Calculated properties

CaBi2O4 (space group C2/c), Ni on the Ca site, at (0.21, 0.21, 0.34), Wyckoff 8f | r²SCAN with HSE06 band edges | zero-phonon transition energy for electron capture by the q = +1 defect: 2.36 eV | relaxation energy for electron capture in charge state +1: 0.86 eV | mean phonon energy ħω for electron capture at q = +1: 59 meV | lower limit of the Huang-Rhys parameter for electron capture at q = +1: 14.5 | classical activation energy for non-radiative electron capture by a centre of charge +1: 0.65 eV | PL peak position for radiative electron capture by the +1 charge state: 1.50 eV
FeNiPt (space group Cm) | r2SCAN meta-GGA | magnetic moment per atom: 1.43 μB per atom
C13H13N3O2 (space group P21) | r²SCAN+rVV10 | energy separation between the two highest valence bands: 0.00 eV
BaTiTeO6 (space group Pmc21) | r²SCAN+rVV10 | E_form: -2.47 eV per atom
FeRh3Ga2 (space group P-3m1) | r2SCAN meta-GGA | spontaneous magnetization: 0.63 T | spin polarisation at the Fermi level: -65 %
Ca2EuIrO6 (space group R-3) | r2SCAN meta-GGA | absolute value of eQV_zz/h at the oxygen nucleus: 4.43 MHz | position of the highest-frequency peak in the oxygen NQR spectrum: 1.32 MHz
BaGa2Se4 (space group Cccm), at 600 kelvin | r²SCAN+rVV10 | median group velocity v_g of the heat carriers in the direction of maximum thermal conductivity: 1.4 km/s | median lifetime of phonons carrying heat along the best-conducting direction: 5.9 ps
zinc-blende Ge0.5Si0.5 (space group F-43m), Fe on the Si site, in the growth environment that most promotes this defect | r²SCAN with HSE06 band edges (remark: further charges may be stable) | midgap formation energy: 2.81 eV
Ag3NbS2TeSe (space group Cm), +2% biaxial strain in (001), no Poisson relaxation | r2SCAN meta-GGA | total (electronic + ionic) dielectric constant: 5.7
WSi2–Si(001) interface, with Te segregation | r2SCAN meta-GGA | areal energy density of the interface: 1.73 J/m2
FrScS2 (space group P63/mmc), on the lattice of FrScSe2 | DD-PBE0 | calculated E_g: 2.99 eV
ZrPdSi3 (space group P2/m) | r2SCAN meta-GGA | bulk modulus: 143 GPa
LiSr2PtN2 (space group Pmmm) | r2SCAN meta-GGA | V_zz at the Li nucleus: -0.72 ×10²¹ V/m² | lithium electric field gradient (EFG) asymmetry parameter: 0.13 | absolute value of eQV_zz/h at the lithium nucleus: 0.693 MHz | position of the highest-frequency peak in the lithium NQR spectrum: 0.348 MHz | V_zz at the Sr nucleus: 8.67 ×10²¹ V/m² | strontium electric field gradient (EFG) asymmetry parameter: 0.16
Cu2AgZn (space group P4/mmm), on the lattice of Pd2AgZn | DFT (PBEsol) | lowest optical-branch frequency at the BZ center (negative for an imaginary mode): 91.44 cm-1
Ag2HgGeTe4 (space group I-4), +1.5% (001) biaxial strain | r2SCAN meta-GGA | lattice parameter a: 6.518 Å | c: 12.28 Å | mass density: 6.365 g/cc | mean distance to the closest neighbouring atom: 2.700 Å | minimum first-shell distance around Ge: 2.629 Å | longest Ge bond length in the first coordination shell: 2.629 Å
AgAlSiTe4 (space group I-4) | r2SCAN meta-GGA | volume per atom: 31.1 Å3/atom
HfCo6Ge6 (space group P6/mmm), -1.6% (10-10) biaxial strain | DFT (PBEsol) | electronic DOS in a window of about ±0.4 eV centered on the Fermi energy: 0.672 states/eV per atom | ΔE vs. the undeformed cell: 9.149 meV per atom | average in-plane stress (tensile positive): -7.414 GPa
CrO(SeO4) (space group P-1), at 600 kelvin | r2SCAN meta-GGA | lattice thermal conductivity κ_L of an individual 100 nm crystallite along the a axis: 1.9 W/(m·K) | phonon thermal conductivity in the b direction inside one 100 nm grain: 1.9 W/(m·K) | grain-interior phonon thermal conductivity parallel to c at 100 nm grain size: 2.8 W/(m·K)
KCaSbCl6 (space group P312) | r²SCAN shifted to the HSE06 gap+SOC | direct optical absorption onset E_onset at 1 μm⁻¹: 4.05 eV | calculated E_onset − E_g: 0.00 eV | direct optical absorption onset E_onset at 10 μm⁻¹: 4.15 eV | coefficient of direct absorption for 589 nm light: 0.00 per μm | theoretical maximum power conversion efficiency of a 0.5 μm thick solar cell from direct absorption: 0.0 %
BePbS2 (space group C2/m) | HSE06 hybrid DFT | calculated E_g: 0.76 eV
Cs3Ca2NpSe6 (space group C2/m) | HSE06 hybrid DFT | calculated E_g: 1.49 eV
Ag2CoPdF6 (space group P-1) | HSE06 hybrid DFT | calculated minimum direct band gap: 2.92 eV
CdMn2O4 (space group I41/amd) | r²SCAN+U | rms displacement of Cd along c at 298 K: 0.080 Å | root mean square atomic displacement (Cd, ⊥ c, 298 K): 0.088 Å | rms displacement of Mn along c at 298 K: 0.086 Å | root mean square atomic displacement (Mn, ⊥ c, 298 K): 0.069 Å | rms displacement of O along c at 298 K: 0.094 Å | root mean square atomic displacement (O, ⊥ c, 298 K): 0.078 Å
Y2PdAl8 (space group P4/mmm) | r2SCAN meta-GGA | real dielectric function ε_1(633 nm): 6.6 | Im(ε) at 633 nm: 26
La8Co3Ni2 (space group C2/m) | r2SCAN meta-GGA | occupation n_5d per La atom: 2.2 | barycentre of the filled part of the La 5d band referenced to the Fermi energy: -1.73 eV | occupation n_4f per La atom: 0.2 | barycentre of the filled part of the La 4f band referenced to the Fermi energy: -1.48 eV | occupation n_3d per Co atom: 8.0 | barycentre of the filled part of the Co 3d band referenced to the Fermi energy: -1.58 eV
Y2Pt3Cu (space group P63/mmc), (10-10) face, 9.4 Å slab | BEEF-vdW (remark: doubtful: it includes the strain energy of another functional's geometry) | specific surface energy: 1.53 J/m2
Tl2TiGe3O9 (space group P63/m) | r²SCAN+SOC | valence-band spin splitting Δ_v: 0.00 meV | valence-band spin-splitting coefficient α: 0.00 eV Å | spin-orbit-induced spin splitting in the conduction band: 0.00 meV | spin-splitting coefficient α_CB: 0.00 eV Å
KNaMoS4 (space group P21/m) | r²SCAN+SOC | valence-band spin splitting Δ_v: 0.00 meV | valence-band spin-splitting coefficient α: 0.00 eV Å | spin-orbit-induced spin splitting in the conduction band: 0.00 meV | spin-splitting coefficient α_CB: 0.00 eV Å
OsInGa2 (space group P-421m), temperature: 300, bands: hse06, carriers: holes, doping: 19 | phonons at Γ and the response to a field (r²SCAN+rVV10) | low-frequency dielectric constant used as input to AMSET: 27.4 | effective POP energy: 24 meV
AgCuAl4 (space group P3m1), (11-20) face, 4.2 Å slab | r2SCAN meta-GGA (remark: doubtful: the cells may differ in a second way, such as a distortion that only some of them made, so their differences needn't come from the stated change) | mean distance to the closest neighbouring atom: 2.552 Å
Sr2CuZn2P3 (space group P63/mmc), at 300 K | r2SCAN meta-GGA | κ_lat (a axis): 7.0 W/(m·K) | κ_L along b: 7.0 W/(m·K) | lattice thermal conductivity along the c axis: 3.7 W/(m·K)
Ti3VIr (space group Pm-3m) | r2SCAN meta-GGA | total DOS at the Fermi energy calculated with SOC: 0.73 per eV per atom | cohesive energy including spin-orbit coupling: 5.48 eV per atom